DFT results

| formula | space group | method | cell volume per atom [A^3/atom] |
|---|---|---|---|
| Mg2Ni2Al | I4/mmm | r2SCAN | 14.6 |